DFT results

According to SevenNet-0 (machine-learned potential), orthorhombic YTaBi2O8 in Cmm2, orthorhombic (remark: doubtful: the cells may differ in a second way, such as a distortion that only some of them made, so their differences needn't come from the stated change) has an energy per atom referenced to the Cmmm atomic arrangement of -19.32 meV/atom.